Calculated properties

Q: What does MS2 give for PtSi$_4$TaTi$_2$ [Pmmm, No. 47]?
A: The cell volume (Z = 1) is 116.9 Å³.

Task: estimate the optB88-vdW result for La$_2$N [P-3m1, No. 164].
Answer: cell volume 79.65 Å³, number of atoms in the cell 3 and volume per atom 26.55 Å³

Q: What does PET-OMAD-S (machine-learned potential) give for PbGe5 [P63mc]?
A: The cell volume is 307.4 Å³ and the number of atoms in the cell is 12.

Task: estimate the r2SCAN+rVV10 result for Ge$_3$STh$_4$ [R-3m, No. 166].
Answer: cell volume (hexagonal axes) 646.6 Å³, number of atoms in the cell 24 and volume per atom 26.94 Å³

Task: estimate the rev-vdW-DF2 result for Al$_2$MgSe$_4$ [R-3m, No. 166].
Answer: cell volume (hexagonal axes, Z = 3) 509.1 Å³

Q: What does SevenNet-l3i5 (machine-learned potential) give for As$_4$BeGe$_2$Zn [I-4, No. 82]?
A: The cell volume is 349.8 Å³ and the number of formula units Z is 2.

Q: What does r2SCAN+rVV10 give for GeTa$_2$Te$_4$ [Pnnm, No. 58]?
A: The cell volume is 361.9 Å³, the number of atoms in the cell is 14 and the volume per atom is 25.85 Å³.

Task: estimate the r2SCAN meta-GGA result for Nb13Pt3 [Amm2].
Answer: cell volume 557.8 Å³ and number of atoms in the cell 32

Task: estimate the r2SCAN meta-GGA result for CdS$_3$SeZn$_3$ [R3m, No. 160].
Answer: cell volume (hexagonal axes) 521.8 Å³, number of formula units Z 3 and volume per atom 21.74 Å³

Q: What does DFT (PBEsol) give for O$_8$SnTi$_3$ [P2, No. 3]?
A: The cell volume (12 atoms) is 127.2 Å³.

Task: estimate the DFT (PBE) result for Ga$_2$InP$_3$ [I-4m2, No. 119].
Answer: cell volume 274.6 Å³ and number of formula units Z 2

Task: estimate the DFT (PBEsol) result for fcc Ca.
Answer: cell volume (4 atoms) 162.4 Å³

Task: estimate the r2SCAN meta-GGA result for Ba$_6$MoO$_{18}$W$_3$ [R3, No. 146].
Answer: cell volume (hexagonal axes) 1249 Å³ and number of formula units Z 3

Q: What does PET-OMAD-S (machine-learned potential) give for Hg2Zn3S4Se [Imm2]?
A: The cell volume (20 atoms) is 441.5 Å³.

Q: What does r2SCAN meta-GGA give for CoGaIrZr [F-43m, No. 216]?
A: The cell volume is 241.8 Å³ and the number of atoms in the cell is 16.

Task: estimate the MS2 result for Ge$_4$Pb [R3m, No. 160].
Answer: cell volume (hexagonal axes, 30 atoms) 788.8 Å³

Q: What does r2SCAN+rVV10 give for BiO$_9$Sb$_3$ [P2$_1$/m, No. 11]?
A: The cell volume is 327.1 Å³ and the number of formula units Z is 2.

Task: estimate the DFT (PBE) result for Cu$_2$Hf$_4$LiNaSe$_{10}$ [Amm2, No. 38].
Answer: cell volume 873.4 Å³ and number of formula units Z 2

Task: estimate the PET-OMat-S (machine-learned potential) result for GeSSeSr [P4/mmm, No. 123].
Answer: cell volume (4 atoms) 104.8 Å³ and volume per atom 26.20 Å³

Task: estimate the MACE-MPA-0 (machine-learned potential) result for Zn3Bi2 [P-3m1].
Answer: cell volume 123.9 Å³, number of atoms in the cell 5 and volume per atom 24.79 Å³

Q: What does AM05 give for Bi$_4$GeTe$_7$ [P-3m1, No. 164]?
A: The cell volume is 394.6 Å³ and the number of atoms in the cell is 12.

Task: estimate the DFT (PBEsol) result for Al$_3$Ni$_2$Ti [P4/mmm, No. 123].
Answer: cell volume 78.32 Å³ and number of atoms in the cell 6

Q: What does DFT-LDA give for GaKOS [Pmm2, No. 25]?
A: The cell volume is 78.69 Å³, the number of formula units Z is 1 and the volume per atom is 19.67 Å³.

Q: What does HSE06 hybrid DFT give for Ti3Zn2Si [P4/mmm]?
A: The cell volume is 89.97 Å³ and the number of formula units Z is 1.